## CaPdAl2Ge (Fmm2)
GGA-PBEsol results
volume: 19 Å³ per atom